Computed values

compound & symmetry & system & method & remark & result \\
\hline
amorphous Si61Mg18B12Al9 oxynitride with 38% N & - & - & r2SCAN with HSE06's shift & a learned potential made the glass & calculated Tauc optical gap 5.246 eV; refractive index n at λ = 633 nm 1.721 \\
orthorhombic BaHgSe$_{2}$ & Pmc2$_{1}$, no. 26 & small hole polaron & r2SCAN+rVV10 & - & energy gain of the trapped state over the delocalized state 0.05 eV; level energy relative to the VBM (E − E$_{VBM}$) 0.41 eV; distortion energy E$_{dist}$ 0.36 eV \\
YCoRuSi₂ & I4̄m2 & - & DFT-r2SCAN & - & unscreened Drude plasma energy 4.68 eV; lowest principal unscreened plasma frequency 3.99 eV; energy of the lowest-lying plasmon 17.81 eV; plasmonic quality factor −ε$_{1}$/ε$_{2}$ at 633 nm 0.00; solar absorptance at zero transmittance 47 %; VLT (10 nm film) 32 % \\
tetragonal TiInSb & P4/nmm, no. 129 & - & r2SCAN+SOC & - & mean atomic volume 21.8 A^3/atom \\
Sr3Al5 & P63/mmc & - & DFT-r2SCAN & - & shear modulus μ 30.4 GPa; Young's modulus (Y) 73.6 GPa; Poisson's ratio σ 0.21; density 3.13 g/cc; bulk modulus under hydrostatic loading 42.6 GPa; A$_{U}$ 0.13 \\
orthorhombic LaTaO$_{4}$ & Cmc2$_{1}$, no. 36 & - & HSE06+BSE & doubtful & E$_{B}$ of the lowest-lying direct exciton 0.408 eV; refractive index n at 589 nm with electron-hole interaction 2.252 \\
orthorhombic La$_{2}$Ni$_{3}$Cu & Fmmm, no. 69 & - & DFT-r2SCAN & - & elastic modulus c$_{11}$ 102 GPa; elastic modulus c$_{12}$ 62.7 GPa; elastic modulus c$_{13}$ 62.5 GPa; elastic modulus c$_{22}$ 130 GPa; elastic modulus c$_{23}$ 92.1 GPa; elastic modulus c$_{33}$ 131 GPa \\
quadruple perovskite GdCu$_{3}$Fe$_{4}$O$_{12}$ & - & - & r2SCAN+U & - & minimum Cu–O interatomic distance 1.86 Å; minimum Fe–O interatomic distance 2.00 Å; minimum Gd–O interatomic distance 2.59 Å \\
HgBeS2 & Pna21 & holes & r2SCAN with spin–orbit coupling & - & 600 K Seebeck coefficient when doped to 1e+18 carriers per cubic centimeter 660 μV K⁻¹; 600 K Seebeck coefficient when doped to 1e+19 carriers per cubic centimeter 462 μV K⁻¹; 600 K Seebeck coefficient when doped to 1e+20 carriers per cubic centimeter 272 μV K⁻¹; 600 K Seebeck coefficient when doped to 1e+21 carriers per cubic centimeter 120 μV K⁻¹ \\
tetragonal La$_{2}$MgCu$_{3}$Zn$_{4}$ & P$\bar{4}$m2, no. 115 & - & DFT-r2SCAN & - & unscreened plasma frequency 4.98 eV; RMS Fermi velocity 5.21 ×10⁵ m/s; resistivity–mean free path product (ρλ) 10.8 ×10⁻¹⁶ Ω m²; plasma frequency along the direction where it is lowest 4.32 eV; ω$_{p}$,max 5.27 eV; product of resistivity and electron mean free path along the most favourable axis 9.44 ×10⁻¹⁶ Ω m² \\
ErMg(100) with a Mg(0001) overlayer, lattice match 3 & - & - & r2SCAN+rVV10 & - & ideal work of separation 1.69 J/m^2; minimum distance across the interface d$_{min}$ 3.13 Å; contact potential 0.729 eV \\
TlCl(100) with a VNi$_{3}$(001) overlayer & - & - & r2SCAN+rVV10 & - & minimum distance across the interface d$_{min}$ 2.30 Å \\